Simulation summary

Sc2NiAg (P4/mmm) | DFT-r2SCAN | η of the EFG at Ag 0.00
SmCuSi (P63/mmc) | DFT-r2SCAN | plasma frequency ωp 2.83 eV | RMS Fermi velocity 3.48 ×10⁵ m/s | resistivity–mean free path product (ρλ) 27.7 ×10⁻¹⁶ Ω m² | lowest Drude plasma frequency 1.46 eV | maximum Drude plasma frequency 3.31 eV | ρ × λ (best axis) 20.6 ×10⁻¹⁶ Ω m²
Cu3CdTi4O12 (Im-3) | DFT-r2SCAN | closest Cu–O contact distance 1.95 angstrom | closest Ti–O contact distance 1.96 angstrom | closest Cd–O contact distance 2.61 angstrom
Li2Nd2Si3 (Cmcm) | DFT-r2SCAN | relative increase in electrical resistivity with temperature at 300 K 0.38 % per K | electrical resistivity at 77 K 7.4 μΩ cm | resistivity of a 8 nm nanowire along the most favorable of the three axes at 300 K 100 μΩ cm | current-weighted MFP at 300 K 14 nm | Drude momentum relaxation time at 300 K 27 fs | electronic part of the thermal conductivity at 300 K derived from the electrical resistivity via the W–F law 13 W m⁻¹ K⁻¹
chalcopyrite NaPN2 (I-42d), CB electrons | HSE06 + SOC | (S²σ/τ)_max at T = 300 K 4.0 ×10¹⁰ W/(m K² s) | (S²σ/τ)_max at T = 600 K 11 ×10¹⁰ W/(m K² s) | (S²σ/τ)_max at T = 900 K 21 ×10¹⁰ W/(m K² s)
NbZn (P4/mmm) | DFT-r2SCAN | volume 15.9 Å^3/atom
PbAl2Si2O8 feldspar | DFT-r2SCAN | elastic stiffness constant C46 2.2 GPa
NiCrN2 (I-42d) | DFT-r2SCAN | CIE L* 75 | CIE 1976 a* coordinate -2 | b* value -2 | C* 3
ScMgZn3 (Cmcm) | DFT-r2SCAN | volume 17.4 Å^3/atom
Hf2Zn3Al (Fmmm) | DFT-r2SCAN | reflectivity at 450 nm 43 % | reflectivity at 550 nm 46 % | reflectivity at 633 nm 49 % | reflectivity at 650 nm 49 %
NiCd2 (I4/mcm) | DFT-PBEsol | K0 70 GPa
BaBeAsH (P3m1) | HLE16 | theoretical bandgap 2.07 eV
AgIn4SbSe8 (R3m) | r2SCAN+rVV10 | interband transition threshold 1.28 eV | solar absorptance of an opaque sample 68 % | daylight transmission at 10 nm thickness 47 % | spectral width of the indefinite-permittivity range 0.00 eV | average interband ε₂ between 800 and 2500 nm 0.97
Cu6AuZn12 (R-3) | DFT-r2SCAN | free-carrier plasma energy without interband screening 8.48 eV | smallest principal Drude plasma energy ħω_p 8.33 eV | lowest plasmon energy 12.34 eV | plasmonic FOM (−Re ε/Im ε) at 633 nm 0.85 | solar absorptance of an opaque sample 21 % | daylight transmission at 10 nm thickness 21 %
GaSe2 (P1) | r2SCAN and r2SCAN+rVV10 | largest component of the Pockels tensor 18.4 pm/V | maximum n³r 735 pm/V | largest n³r divided by the dielectric constant along the field 43.3 pm/V
Zr6Sb2P (P-62m) | DFT-r2SCAN (remark: metallic, and in good metals electrons carry most of the heat) | K/μ 2.28 | compressional wave velocity 5.29 km/s | sound velocity vT (shear mode) 2.78 km/s | mean sound velocity vm 3.11 km/s | Debye temp. 334 K | κ_min 0.79 W m⁻¹ K⁻¹
AgAl (Pmmn) | DFT-r2SCAN | reflectivity at 450 nm 73 % | reflectivity at 550 nm 71 % | reflectivity at 633 nm 68 % | reflectivity at 650 nm 68 %
Pbam Y4C5(100) on a Cmcm ZrGe2(010) substrate | r2SCAN+rVV10 | interfacial work of separation 1.97 J/m² | shortest interatomic distance across the interface 2.62 angstrom | work function difference (Y4C5 minus ZrGe2) -0.242 eV
CdMnSe2 (Pmm2) | evGW@r2SCAN (remark: not the ground state) | theoretical bandgap 1.41 eV
SrPr2Se4 (I-42d) | r2SCAN+rVV10 | me* (∥ ab) 0.74 m_e | conduction-band effective mass along c 0.44 m_e
BiRuTe (P21/c), CB electrons | HSE06 + SOC | thermoelectric power at 900 K and a carrier density of 1e+18 cm⁻³ -36 μV/K | thermoelectric power at 900 K and a carrier density of 1e+19 cm⁻³ -467 μV/K | thermoelectric power at 900 K and a carrier density of 1e+20 cm⁻³ -345 μV/K | thermoelectric power at 900 K and a carrier density of 1e+21 cm⁻³ -181 μV/K
Ag2MgTe2 (P-3m1), temperature: 300 | Boltzmann equation in r2SCAN+rVV10 | average frequency-normalised phonon linewidth at 300 K (Boltzmann transport, r2SCAN) 13.10 %
Sc6RuIn2 (P-62m) | DFT-r2SCAN | theoretical bandgap 0.00 eV
SrNiSi2 (R-3m) | DFT-HSE06 | K0 85 GPa
K3MnH5 (I4/mcm) | DFT-r2SCAN | electric field gradient (EFG) Vzz at manganese nuclei -2.21 ×10²¹ V/m² | η of the EFG at Mn 0.00 | Mn quadrupolar coupling constant CQ (absolute value) 17.6 MHz | highest zero-field quadrupole resonance frequency of the Mn nuclei 5.28 MHz
LiH2As3O9 (P21/c) | DFT-r2SCAN | H 1s orbital occupancy per atom 0.3 | centroid of the occupied H 1s PDOS (E_VBM = 0) -6.23 eV | As 4s orbital occupancy per atom 0.6 | centroid of the occupied As 4s PDOS (E_VBM = 0) -9.07 eV | As 4p orbital occupancy per atom 1.2 | centroid of the occupied As 4p PDOS (E_VBM = 0) -4.96 eV
P63/mmc PtSb(10-11) on a Cmcm TaB(001) substrate, fit 4 | r2SCAN+rVV10 | interfacial work of separation 3.55 J/m² | shortest interatomic distance across the interface 2.17 angstrom | work function difference (PtSb minus TaB) 1.14 eV
Li3AuO3 (P42/mnm), temp. 300 K | DFT-r2SCAN | phononic part of the thermal conductivity 6.5 W m⁻¹ K⁻¹ | lattice contribution to thermal conductivity in the isotopically pure limit 6.5 W m⁻¹ K⁻¹ | lattice thermal conductivity κL for 100 nm grains 3.3 W m⁻¹ K⁻¹ | thermal diffusivity due to phonons 2.2 mm²/s | constant-volume heat capacity 2.89 MJ/(m³ K) | mode-heat-capacity-weighted average anharmonic linewidth as a percentage of frequency 4.0
HfMn3Pd12 (P4/mmm) | DFT-r2SCAN | density of states at the Fermi level with spin-orbit coupling 0.64 per eV per atom
Ni3Al15Ge4 (Im-3m) | DFT-r2SCAN | volume 16.7 Å^3/atom
Na2WO2F4 (Pbcn) | DFT-r2SCAN | spin-orbit-corrected cohesive energy E_coh 4.94 eV per atom
Pd2Be (I4/mmm), (101) surface plane, outermost layer a half-occupied layer of Be, subsurface Pd | DFT-r2SCAN | perpendicular relaxation of the outermost beryllium atoms away from the slab's central plane -0.38 angstrom